| compound | space group | case | theory | result | experimental value |
|---|---|---|---|---|---|
| Ca5N2S2 | C2/m, No. 12 | - | r2SCAN meta-GGA | heat capacity Cv at 50 K 34.2 J/(mol K); heat capacity Cv at 100 K 103.5 J/(mol K); heat capacity Cv at 200 K 174.6 J/(mol K); heat capacity Cv at 298 K 198.9 J/(mol K); heat capacity Cv at 600 K 217.8 J/(mol K); heat capacity Cv at 1000 K 222.3 J/(mol K) | - |
| BCo5Si2(101) surface | I4/mcm, No. 140 | t_film = 3.8 Å | PBEsol+DMFT | electronic specific heat coefficient Cel/T 98.24 mJ/(mol K²) | - |
| ScPt5B | P4/mmm | - | r2SCAN meta-GGA | distance to the convex hull 45 meV per atom; atomization energy per atom 6.25 eV/atom; total DOS at the Fermi energy 0.47 per eV per atom; Sommerfeld constant without mass enhancement 7.70 mJ/(mol K²); density 16.83 g/cm3; formation energy E_f calculated with spin–orbit coupling (SOC) -0.697 eV/atom | - |
| rubidium silver magnesium bromide Rb3Ag2MgBr9 | P-3m1, No. 164 | - | r2SCAN+rVV10 | distance to the convex hull 38 meV per atom; atomization energy per atom 2.87 eV/atom; total DOS at the Fermi energy 0.20 per eV per atom; Sommerfeld constant without mass enhancement 7.2 mJ/(mol K²); density 4.45 g/cm3 | - |
| NbW2 intermetallic | I4/mmm, No. 139 | - | r2SCAN meta-GGA | distance to the convex hull 1 meV per atom; atomization energy per atom 7.52 eV/atom; total DOS at the Fermi energy 0.36 per eV per atom; Sommerfeld constant without mass enhancement 2.58 mJ/(mol K²); density 15.44 g/cm3; formation energy E_f calculated with spin–orbit coupling (SOC) -0.046 eV/atom | - |
| scandium germanide Sc3Ge | Pnma, No. 62 | - | PET-OMat corrected by r2SCAN, by thermodynamic integration | m.p. calculated with a potential corrected by density functional theory 1283 K; latent heat of melting from a potential corrected by density functional theory 39.2 kJ/mol; solid-to-liquid volume change predicted by a DFT-corrected ML potential -0.10 % | - |
| La2Zn2Ga intermetallic | C2/m, No. 12 | - | r2SCAN meta-GGA | distance to the convex hull 57 meV per atom; atomization energy per atom 3.19 eV/atom; total DOS at the Fermi energy 0.70 per eV per atom; Sommerfeld constant without mass enhancement 8.30 mJ/(mol K²); density 6.63 g/cm3 | - |
| barium palladium silicide BaPd5Si3 | Cmcm, No. 63 | - | r2SCAN meta-GGA | distance to the convex hull 0.0 meV per atom; atomization energy per atom 4.80 eV/atom; total DOS at the Fermi energy 0.36 per eV per atom; Sommerfeld constant without mass enhancement 7.56 mJ/(mol K²); density 7.80 g/cm3 | - |
| barium iridium nickel arsenide BaIrNiAs2 | I-4m2, No. 119 | (100) surface, t_film = 6.0 Å | PBEsol+DMFT | electronic specific heat coefficient Cel/T 4.605 mJ/(mol K²) | - |
| calcium thorium uranium nitride Ca3Th2UN6 | C2/m, No. 12 | - | r2SCAN meta-GGA | distance to the convex hull 37 meV per atom; atomization energy per atom 5.95 eV/atom; total DOS at the Fermi energy 0.33 per eV per atom; Sommerfeld constant without mass enhancement 9.4 mJ/(mol K²); density 7.79 g/cm3; formation energy E_f calculated with spin–orbit coupling (SOC) -1.605 eV/atom | - |
| titanium nitride Ti4N | Pm-3m, No. 221 | - | PBEsol+DMFT | electronic specific heat coefficient Cel/T 15.080 mJ/(mol K²) | - |
| ordered MgPbAs0.5P1.5 | C2, No. 5 | - | r2SCAN+rVV10, harmonic | E_ZPE (r2SCAN) 37.0 meV per atom; harmonic vibrational entropy at 298 K from r2SCAN 131.6 J/(mol K) | - |
| CrCo8 intermetallic | I4/mmm, No. 139 | uniaxial strain ε = +0.8% along [100] | PBEsol+DMFT | electronic specific heat coefficient Cel/T 71.739 mJ/(mol K²) | - |
| NbAu2Zn intermetallic | P4/mmm, No. 123 | - | r2SCAN meta-GGA | distance to the convex hull 15 meV per atom; atomization energy per atom 3.88 eV/atom; total DOS at the Fermi energy 0.63 per eV per atom; Sommerfeld constant without mass enhancement 5.92 mJ/(mol K²); density 13.89 g/cm3; formation energy E_f calculated with spin–orbit coupling (SOC) -0.214 eV/atom | - |
| palladium antimonide PdSb2 | Pnnm, No. 58 | - | r2SCAN meta-GGA | distance to the convex hull 0.0 meV per atom; atomization energy per atom 3.41 eV/atom; total DOS at the Fermi energy 0.42 per eV per atom; Sommerfeld constant without mass enhancement 2.94 mJ/(mol K²); density 8.10 g/cm3; formation energy E_f calculated with spin–orbit coupling (SOC) -0.342 eV/atom | PdSb2 (pyrite, Pa-3): density 8.625 g/cm³ (298 K) |
| SbTeY | Pnma, No. 62 | - | a learned potential, harmonic, on a structure that the potential relaxed and DFT didn't | upper-to-lower edge frequency ratio of the lowest phonon band gap (machine-learning potential, 1 if no gap) 1; zero-point energy from a machine-learned potential 22.6 meV per atom; MLIP vibrational entropy S_vib at 298 K 120.6 J/(mol K) | - |